Calculated properties

crystal	space group	method	result
rhombohedral GaAs	#166	LDA	volume of the conventional unit cell (hexagonal axes) 268.6 Å³; number of formula units Z 6
orthorhombic AlFe2LaO6	#44	HSE06	unit-cell volume 218.7 Å³; number of formula units Z 2
Al7P2As2Sb3	R3m	r2SCAN	unit cell volume (hexagonal axes) 1044 Å³; number of atoms in the cell 42
tetragonal CoLaAs2	#129	PET-OMat-S (machine-learned potential)	unit cell volume 163.4 Å³; number of atoms in the cell 8
orthorhombic Ti3HfBa6O14	#38	PBEsol	volume of the conventional unit cell 687.8 Å³; number of atoms in the cell 48
cubic Cu4ZrCd	#216	r2SCAN	unit cell volume (24 atoms) 344.3 Å³
rhombohedral Sc3BiK4O8	#166	r2SCAN	unit cell volume (hexagonal axes) 700.8 Å³; number of atoms in the cell 48; volume per atom 14.60 Å³
TaRu7	P-6m2	BEEF-vdW	conventional cell volume (8 atoms) 115.4 Å³; volume per atom 14.42 Å³
trigonal MoNaCsCl6	#149	MACE-MPA-0 (machine-learned potential)	unit cell volume 320.4 Å³; number of formula units Z 1; volume per atom 35.60 Å³
KAg3TiSe4	P-43m	r2SCAN+rVV10	unit-cell volume (9 atoms) 255.5 Å³
SmPtGa3	I-4m2	r2SCAN	volume of the unit cell 185.3 Å³; number of atoms in the cell 10; volume per atom 18.53 Å³
trigonal Ga2FeCuTe4	#156	r2SCAN+rVV10	unit cell volume (8 atoms) 222.4 Å³
monoclinic Ni2MnAg6O6	#15	PBE+U	volume of the unit cell (Z = 4) 946.2 Å³
Ga3PAs2	Cc	PET-OMat-S (machine-learned potential)	conventional cell volume (24 atoms) 546.6 Å³; volume per atom 22.78 Å³
orthorhombic Co10FeB3	#36	r2SCAN	unit cell volume 535.9 Å³; number of formula units Z 4
trigonal Sn2CSi	#156	PBE	unit cell volume 87.45 Å³; number of formula units Z 1